DFT results

Within r²SCAN, BaTb₂PdO₅ (P4/mbm, No. 127) is found to have a mean Bader atomic volume of barium of 22.2 Å³, a mean Bader atomic volume of terbium of 13.2 Å³, a mean Bader atomic volume of palladium of 15.9 Å³ and a mean Bader atomic volume of oxygen of 12.3 Å³.

Within r2SCAN+rVV10, a neutral Bi monovacancy in SrCaZnBi₂ (Cmc2₁, No. 36) (site 4a at 0 0.43 0.51, Bi-rich) is found to have a formation energy before relaxation of 3.00 eV and a net magnetic moment change Δμ of 0.9 μB.

Rb2UO2F4 (C2/m) was studied in r²SCAN, where its energy separation between the two highest valence bands equals 0.81 eV.

Ti₂Se (C2/m, No. 12) was studied in r²SCAN, where its 46 component of the elastic stiffness tensor in Voigt notation equals 0.5 GPa.

Hf4InAlC2 (P-3m1) was studied in r²SCAN, where its ε_1 at 633 nm equals 3.0 and its imaginary relative permittivity (2nk) at 633 nm equals 18.

Fe₂Co (Cmmm, No. 65) was studied in r2SCAN + spin-orbit coupling, where its Co orbital moment for magnetization along the b axis equals 0.068 μB and its μ_orb of Co (spins ∥ c) equals 0.068 μB.

Within r2SCAN+U, Mg₂FeMoO₆ (P1, No. 1) is found to have a largest sphere-integrated spin magnetic moment of 3.34 μB.

Within r²SCAN, ScFeRhIr (F4̄3m, No. 216) is found to have a Fermi-level DOS including spin-orbit effects of 0.37 per eV per atom and a cohesive energy E_c including the spin-orbit interaction of 5.66 eV atom⁻¹.

Ti3VIn2N2 (P3m1) was studied in r²SCAN, where its plasma frequency ω_p equals 2.23 eV, its √⟨v_F²⟩ equals 2.45 ×10⁵ m/s, its λ × ρ_0 equals 27.3 ×10⁻¹⁶ Ω m², its minimum plasma frequency equals 1.34 eV, its ω_p,max equals 2.56 eV and its resistivity–mean free path product along the best axis equals 21.7 ×10⁻¹⁶ Ω m².

Within r2SCAN+rVV10 shifted to the HSE06 gap, Cs₂LiCuCl₆ (I4/mmm, No. 139) is found to have a static index of refraction (electronic only) of 2.28, a high-frequency dielectric constant of 5.20, a double refraction at long wavelengths of 0.493, a refractive-index anisotropy at 589 nm of 0.012 and a direct-transition absorption onset at α = 1 × 10⁴ cm⁻¹ of 1.53 eV.

Within r²SCAN, ScNpZrO₆ (P4₂nm, No. 102) is found to have a volume of 13.3 Å3/atom.

Within HSE, BiTiTeO6 (P-31c) is found to have a calculated minimum direct band gap of 0.97 eV.

Co₄NiCu₃ (R3̄m, No. 166) (at 7.5 GPa) was studied in DFT-LDA, where its density of states within about 0.2 eV of the Fermi energy equals 1.119 states/eV per atom, its spin polarisation near the Fermi level equals -68.65 % and its largest local magnetic moment (spin contribution) equals 1.493 μB.

Within r²SCAN, La3Y5O12 (P1) (remark: signs depend on the cell's orientation) is found to have a d31 coefficient of 0.1 pC/N, a d32 coefficient of -0.1 pC/N, a d33 coefficient of 0.3 pC/N, a d34 coefficient of 1.3 pC/N, a d35 coefficient of 0.7 pC/N and a d36 coefficient of 0.3 pC/N.

CaPdTe (P6₃/mmc, No. 194) (at 300 K) was studied in r²SCAN, where its median mean free path of heat carriers equals 7.7 nm, its median group velocity of heat-carrying phonons equals 1.6 km/s and its median lifetime of the phonons responsible for heat conduction equals 4.3 ps.

Ag₃AuIn (Pnma, No. 62) was studied in r²SCAN, where its volume equals 18.3 Å3/atom.

Within r²SCAN, YAl₇N₈ (Cm, No. 8) is found to have a 11 component of the elastic stiffness tensor in Voigt notation of 300 GPa, a 12 component of the elastic stiffness tensor in Voigt notation of 123 GPa, a 13 component of the elastic stiffness tensor in Voigt notation of 125 GPa, a 22 component of the elastic stiffness tensor in Voigt notation of 314 GPa, a 23 component of the elastic stiffness tensor in Voigt notation of 126 GPa and a 33 component of the elastic stiffness tensor in Voigt notation of 335 GPa.

Within r²SCAN, Y₃Mg₃PdGe₂ (P6̄2m, No. 189) is found to have a Fermi-level density of states of 0.28 per eV per atom.

Within r²SCAN, anti-CdI2-type Ti2O (P-3m1) (at 300 K) is found to have a cubic anharmonic force as a percentage of the harmonic force at classical thermal displacements of 14, a four-phonon scattering as a percentage of all scattering of heat-carrying phonons of 4 and a tunnelling contribution as a percentage of thermal conductivity of 0.00.

Bi2Ge3Te6 (R3m) was studied in r2SCAN + spin-orbit coupling (remark: The undoped crystal's own electrons and holes change the coefficient by 10 μV/K or more up to 10²⁰ per cm³ at 300 K, up to 10²⁰ at 600 K and up to 10²⁰ at 900 K, and the second set's often at heavier doping and lower temperature too. Those values, of which some even have their sign reversed, hang on the overlap, and on giving electrons and holes the same relaxation time. r2SCAN can close a real gap. HSE06 gives these bands no gap), where its σ_aa/τ at zero doping and T = 300 K equals 13 ×10¹⁸ per Ω m s, its σ_aa/τ at zero doping and T = 600 K equals 21 ×10¹⁸ per Ω m s and its σ_aa/τ at zero doping and T = 900 K equals 27 ×10¹⁸ per Ω m s.

HfZr₂Pt₉ (P4/mmm, No. 123) was studied in r²SCAN, where its absorption cross section per unit volume of a small sphere in water from 400 to 700 nm equals 6.6 μm²/μm³ and its absorption cross section per unit volume of a small sphere in water from 700 to 1350 nm equals 1.3 μm²/μm³.

ZrNbCN (P4/nmm, No. 129) was studied in r²SCAN, where its magnetic moment per atom equals 0.00 Bohr magnetons per atom.

BaRhPdBi₂ (P2₁/m, No. 11) was studied in r2SCAN+rVV10, where its reflectance trough wavelength equals 430 nm and its minimum reflectance of the dip equals 30 %.

Within GGA-PBEsol, TiV5Al2C4 (P3m1) is found to have a K_0 of 203 GPa.

An Ag-on-Ca substitution in BaCa₂MgSi₂O₈ (P3̄, No. 147) (1 in 6) was studied in GGA-PBEsol, where its substitutional energy equals 7.65 eV.

Tl₂SiSeS₂ (P1̄, No. 2) was studied in r2SCAN+rVV10, where its calculated E_gap equals 2.02 eV.

SrTiH4 (R-3m) (at 8 GPa) was studied in PET-MAD-S 1.6 (machine-learned potential) (remark: without LO-TO splitting), where its top zone-centre optical mode equals 1535 cm^-1.

In₂PbCl₂Br₂ (C2/m, No. 12) (-1.2% biaxial strain in the (001) plane) was studied in HSE, where its calculated minimum direct band gap equals 2.410 eV.

K₃Ag₃Bi₂ (R3̄m, No. 166) was studied in GGA-PBEsol, where its formation energy equals -0.24 eV atom⁻¹.

Within r²SCAN, MgPd₉Ga₂ (P4/mmm, No. 123) is found to have an absorptive part ε_2 of the interband dielectric function averaged from 800 to 2500 nm of 41.

Within r2SCAN+U, CrVO₃ (P1, No. 1) is found to have a magnetic moment per atom of 0.00 Bohr magnetons per atom.

Within HSE, Sr₈MnFe₇O₂₄ (Pm3̄m, No. 221) is found to have a calculated single-spin-channel band gap of 1.76 eV.